| Crystal | Symmetry | System | Functional | Volume per atom [A^3/atom] |
|---|---|---|---|---|
| Hf4O | Pm-3m | - | MACE-MPA-0 (machine-learned potential) | 18.0 |
| monoclinic CsLiZrSe3 | P21/m, #11 | - | r2SCAN+rVV10 | 28.4 |
| tetragonal Ni4PtAl5 | P4/mmm, #123 | - | DFT (r2SCAN) | 12.3 |
| Ag2HgSiS3Te | Cm | -1% biaxial strain in the (010) plane | hybrid DFT (HSE06) | 24.4 |
| hexagonal Ta4ZrVN6 | P-6, #174 | - | hybrid DFT (HSE06) | 11.1 |
| rhombohedral Cs2CeFe2O6 | R-3m, #166 | - | r2SCAN+U | 19.5 |
| monoclinic ordered Sr0.5Ca0.5B6O4N4 | Pc, #7 | - | hybrid DFT (HSE06) | 10.4 |
| TiGa2Al | I4/mmm | - | DFT (r2SCAN) | 15.3 |